Simulation summary

compound; space group; theory; unit-cell volume (Z = 2) [Å³]
SrFeSi2O6; P-1; r2SCAN+U; 271.0